{"compound": "Rb2LaUSe4", "space_group": "P2/m", "method": "r2SCAN+rVV10", "unit cell volume [Å³]": 263.4, "number of formula units Z": 1}
{"compound": "SnIr2Sb", "space_group": "Pmc2_1", "method": "r²SCAN", "unit cell volume (8 atoms) [Å³]": 152.3}
{"compound": "barium monoferrite", "space_group": "P-62c", "method": "r2SCAN+U", "unit cell volume (Z = 2) [Å³]": 228.1}
{"compound": "AlCa4AsS4", "space_group": "P3m1", "method": "r²SCAN", "unit cell volume (10 atoms) [Å³]": 232.0}
{"compound": "Al6RhRuNb4", "space_group": "P-3m1", "method": "HSE06", "unit cell volume (12 atoms) [Å³]": 183.4}
{"compound": "V2Zn3TeO10", "space_group": "P2_1/c", "method": "r²SCAN", "unit cell volume (64 atoms) [Å³]": 868.5, "volume per atom [Å³]": 13.57}
{"compound": "SmOF", "space_group": "R-3m", "method": "r²SCAN", "unit cell volume (hexagonal axes, Z = 6) [Å³]": 255.2}
{"compound": "RhNaF6", "space_group": "R-3", "method": "WC", "unit cell volume (hexagonal axes, Z = 3) [Å³]": 346.9}
{"compound": "SbCl5·H2O", "space_group": "P1", "method": "r2SCAN+D4", "unit cell volume (9 atoms) [Å³]": 203.7}
{"compound": "SnCdRbKCl6", "space_group": "R3", "method": "HISS+SOC", "unit cell volume (hexagonal axes) [Å³]": 900.9, "number of atoms in the cell": 30}
{"compound": "CuLi4PBrCl", "space_group": "Imm2", "method": "PET-OMat-S (machine-learned potential)", "unit cell volume [Å³]": 343.3, "number of atoms in the cell": 16}
{"compound": "Ta2TiSi3C6", "space_group": "P3m1", "method": "HSEsol", "unit cell volume (Z = 1) [Å³]": 141.9}
{"compound": "cubic lutetium dihydride", "method": "r²SCAN", "unit cell volume [Å³]": 124.4, "number of formula units Z": 4, "volume per atom [Å³]": 10.37}
{"compound": "potassium hydroxide", "space_group": "P2_1/c", "method": "revPBE", "unit cell volume [Å³]": 259.3, "number of formula units Z": 4}
{"compound": "Zn2CdS3", "space_group": "P6_3mc", "method": "HSE06", "unit cell volume [Å³]": 261.5, "number of atoms in the cell": 12}
{"compound": "Mg2CaP2", "space_group": "P-3m1", "method": "r2SCAN+rVV10", "unit cell volume (5 atoms) [Å³]": 106.5}
{"compound": "ScRbPo2", "space_group": "R-3m", "method": "r2SCAN+D3(BJ)-ATM+SOC", "unit cell volume (hexagonal axes, 12 atoms) [Å³]": 436.0}
{"compound": "AgBaP", "space_group": "P-6m2", "method": "PET-MAD-S 1.6 (machine-learned potential)", "unit cell volume [Å³]": 78.69, "number of atoms in the cell": 3}
{"compound": "AgAu", "space_group": "P4/nmm", "method": "WC", "unit cell volume [Å³]": 69.23, "number of formula units Z": 2, "volume per atom [Å³]": 17.31}
{"compound": "Rb2Li2ZnCdSe4", "space_group": "C222", "method": "HSE06", "unit cell volume [Å³]": 522.5, "number of atoms in the cell": 20}
{"compound": "Ga5PBi3Sb", "space_group": "Imm2", "method": "LDA", "unit cell volume [Å³]": 551.8, "number of atoms in the cell": 20}
{"compound": "SnTiSrBaO6", "space_group": "I-4", "method": "PET-OMat-S (machine-learned potential)", "unit cell volume [Å³]": 269.7, "number of atoms in the cell": 20}
{"compound": "PdIr4Sc5", "space_group": "P4/mmm", "method": "r²SCAN", "unit cell volume (Z = 1) [Å³]": 169.5, "volume per atom [Å³]": 16.95}
{"compound": "BiPd2ZrS6", "space_group": "Pm", "method": "r2SCAN+rVV10", "unit cell volume (Z = 8) [Å³]": 1734, "volume per atom [Å³]": 21.68}
{"compound": "HfTa3CN3", "space_group": "P3m1", "method": "r²SCAN", "unit cell volume (8 atoms) [Å³]": 87.48}
{"compound": "AuSbSn", "space_group": "P4/nmm", "method": "r²SCAN", "unit cell volume [Å³]": 149.8, "number of atoms in the cell": 6}
{"compound": "calcium oxide", "method": "WC", "unit cell volume (8 atoms) [Å³]": 109.0}
{"compound": "Ti3Se2S4", "space_group": "C2/m", "method": "BEEF-vdW", "unit cell volume [Å³]": 395.0, "number of formula units Z": 2}
{"compound": "Ruddlesden-Popper barium orthostannate", "method": "optB88-vdW", "unit cell volume (14 atoms) [Å³]": 241.4, "volume per atom [Å³]": 17.24}
{"compound": "GeP", "space_group": "P-3m1", "method": "PBEsol+D3(BJ)", "unit cell volume (4 atoms) [Å³]": 73.98, "volume per atom [Å³]": 18.50}
{"compound": "barium hexafluorogermanate", "space_group": "R-3m", "method": "r²SCAN", "unit cell volume (hexagonal axes, 24 atoms) [Å³]": 331.7, "volume per atom [Å³]": 13.82}
{"compound": "MoNi2", "space_group": "P6/mmm", "method": "PBEsol", "unit cell volume (Z = 1) [Å³]": 35.56}